Calculated properties

Compound, Symmetry, Functional, Calculated minimum direct band gap with spin-orbit coupling [eV]
TlAgPSe3, P21/c, r2SCAN+rVV10, 1.64
rhombohedral LaAcH6, "R-3m, No. 166", r2SCAN, 0.47
orthorhombic Ra2Sc2O5, "Pbam, No. 55", r2SCAN, 3.17
C20H20S4Sn, I-4, r2SCAN+rVV10, 3.88
triclinic K2Sb2TeSe3, "P1, No. 1", r2SCAN+rVV10, 1.24
C14H17IO3, P-1, r2SCAN+rVV10, 4.00
half-Heusler HfRhSb, F-43m, r2SCAN, 1.91
orthorhombic La2GeTaN5, "Cmc21, No. 36", r2SCAN, 1.19